Computed values

crystal & space group & functional & specific heat capacity at constant volume c$_{V}$ (T = 298 K) [J/(g K)] \\
\hline
MnOF & No. 12 & r2SCAN+U & 0.651 \\
MgMnSe$_{2}$ & No. 115 & r2SCAN+rVV10 & 0.392 \\
RbC$_{4}$O$_{2}$N$_{2}$H$_{3}$S & No. 12 & r²SCAN & 0.673 \\
Li2BaMg(PO4)2 & P-3 & r²SCAN & 0.644 \\
BaTm$_{2}$Se$_{4}$ & No. 62 & r2SCAN+rVV10 & 0.214 \\
BaSnV$_{2}$O$_{8}$ & No. 147 & r²SCAN & 0.456 \\
Rh(SO$_{4}$)F & No. 2 & r²SCAN & 0.522 \\
MgInF$_{3}$ & No. 12 & r2SCAN+rVV10 & 0.547 \\
Sm$_{3}$NiGaS$_{7}$ & No. 173 & r²SCAN & 0.341 \\
BaZn(BO$_{3}$)F & No. 174 & r²SCAN & 0.455 \\
ScSbO$_{4}$ & No. 14 & r²SCAN & 0.475 \\
Ba2ScGaO5 & Imma & r²SCAN & 0.397 \\
LiAlCl$_{4}$ & No. 14 & r²SCAN & 0.761 \\
CaSe$_{2}$O$_{5}$ & No. 60 & r²SCAN & 0.553 \\
Ag$_{2}$GaBO$_{4}$ & No. 82 & r²SCAN & 0.401 \\
beta′-Gd$_{2}$Mo$_{3}$O$_{12}$ & - & r²SCAN & 0.402 \\
Ba$_{3}$ZnON$_{2}$ & No. 123 & r²SCAN & 0.302 \\
RbLuSe2 & R-3m & r2SCAN+rVV10 & 0.232 \\
Zn$_{2}$VN$_{3}$ & No. 36 & r²SCAN & 0.492 \\
BaNiAtO6 & C2 & r2SCAN+U & 0.348 \\
KPb$_{2}$I$_{5}$ & No. 140 & r2SCAN+rVV10 & 0.182 \\
α-LiAlO$_{2}$ & No. 166 & r²SCAN & 1.02 \\
Ag$_{2}$In$_{2}$SiS$_{6}$ & No. 9 & r²SCAN & 0.369 \\
K$_{3}$GeO$_{3}$(NH$_{2}$) & No. 2 & r²SCAN & 0.694 \\
Rb2PtF6 & P-3m1 & r²SCAN & 0.402 \\
AgScP$_{2}$S$_{6}$ & No. 163 & r2SCAN+rVV10 & 0.523 \\
SrTaO2N & Cc & r²SCAN & 0.316 \\
M'-DyTaO$_{4}$ & - & r²SCAN & 0.278 \\
RbDy$_{2}$CuSe$_{4}$ & No. 63 & r2SCAN+rVV10 & 0.244 \\
MgHgSe$_{2}$ & No. 115 & r2SCAN+rVV10 & 0.246 \\
tetragonal PrVO$_{4}$ & No. 141 & r²SCAN & 0.437 \\
Sn$_{2}$ClF$_{3}$ & No. 198 & r²SCAN & 0.416 \\